Simulation summary

r2SCAN+rVV10 run on LiTlCd2Se4 (I-42m) finished: total magnetic moment per formula unit = 0.00 Bohr magnetons
DFT (PBE) run on trigonal CoZnO₂ (No. 156) (remark: other calculations of this phase find no net moment) finished: total magnetic moment per formula unit = 2.91 μB
r2SCAN+rVV10 run on tetragonal Li₄PbS₄ (No. 121) finished: magnetic moment = 0.00 μB per formula unit
DFT (r2SCAN) run on Ba2PdGa7 (P4mm) finished: total spin moment = 0.00 μB per formula unit
DFT (r2SCAN) run on monoclinic Hf₄Mn₂FeCo₅ (No. 12) (remark: another spin order may be lower) finished: total magnetic moment = 12.00 μB/formula unit
DFT (PBE) run on Lu3Co3Sb4 (I-43d) finished: total spin moment = 0.46 μB/formula unit
PBE0 run on Ho2Ti2O7 (Fd-3m) (remark: 4f moments left out) finished: total magnetic moment = 0.00 μB per formula unit
DFT (r2SCAN) run on LuScC (C2/m) (remark: the magnetic order is undecided) finished: magnetic moment per formula unit = 0.19 μB